Computed values

formula & space group & case & functional & remark & result \\
\hline
rhombohedral B12Cl12Cs2 & R-3, No. 148 & at 300 K & r²SCAN & - & cubic forces at classical thermal displacements percent of harmonic 15 \\
monoclinic Cu3Pd4 & C2/m, No. 12 & - & r²SCAN & - & density 10.59 g/cm³; energy above competing phases 90 meV/atom; cohesive energy 4.03 eV/atom; states at Fermi level 0.67 per eV per atom \\
orthorhombic AlP (001) & Pbca, No. 61 & against: water & band alignment (HSE06, as a correction to r2SCAN+rVV10) & about 0.3 eV less on a face of like energy & margin for making oxygen at pH 7 by HSE06 1.07 eV \\
CsRbBi2O4 & C2 & - & r²SCAN & - & quadrupole coupling size (Rb) 17.6 MHz; highest NQR line (Rb) 9.34 MHz \\
FeZrF6 & P-1 & - & r2SCAN+U & - & elastic constant (C45) -0.4 GPa; elastic constant (C46) 4.2 GPa; elastic constant (C56) 11.6 GPa \\
tetragonal Cd2CuInS4 & I-42m, No. 121 & - & r²SCAN & - & largest shear thickness coupling k2 2.7 %; largest clamped film e31f 0.31 C/m²; largest harvesting figure 1.0 GPa \\
tetragonal AlPd5Y & P4/mmm, No. 123 & - & r²SCAN & - & colour CIELAB (L*) 78; colour CIELAB (a*) -2; colour CIELAB (b*) 0.00; colour CIELAB (C*) 2 \\
monoclinic BeO4RaSi & Cm, No. 8 & - & r²SCAN & - & calculated band gap 4.7 eV \\
Sr2Ga5Ge3 & P-4m2 & - & r²SCAN & - & absorption of a small sphere in water (400 to 700 nm) 10 μm²/μm³; absorption of a small sphere in water (700 to 1350 nm) 3.3 μm²/μm³ \\
tetragonal I4LiMnTl & I-4, No. 82 & - & r2SCAN + SOC & - & magnetic anisotropy constant 0.47 MJ/m³; magnetic anisotropy energy 0.78 meV per magnetic atom \\
rhombohedral O6RuSr4 (01-12) & R-3c, No. 167 & outermost layer O, subsurface Sr, from the bulk band edges & HSE & - & surface ionization energy 4.9 eV \\
a-In0.56Al0.39Si0.05O1.525 & - & - & r2SCAN+rVV10 & a learned potential made the glass & density 5.327 g/cm³; Young's modulus 120.302 GPa; mean coordination of the cations 5.071; mean bond length 2.013 Å; formation energy -2.401 eV/atom \\